Calculated properties

tetragonal Mg2NiCo2Se5 (I-4m2, No. 119) was studied in r²SCAN, where its conventional cell volume equals 457.4 Å³ and its number of atoms in the cell equals 20.
triclinic TaHfC (P-1, No. 2) was studied in PBEsol, where its unit-cell volume (6 atoms) equals 87.97 Å³ and its volume per atom equals 14.66 Å³.
cubic Zn8Te7S (F-43m, No. 216) was studied in r²SCAN, where its volume of the unit cell equals 1752 Å³, its number of formula units Z equals 4 and its volume per atom equals 27.38 Å³.
orthorhombic HfMoTiN3 (Imm2, No. 44) was studied in PET-MAD-S 1.6 (machine-learned potential), where its unit cell volume equals 125.6 Å³, its number of formula units Z equals 2 and its volume per atom equals 10.47 Å³.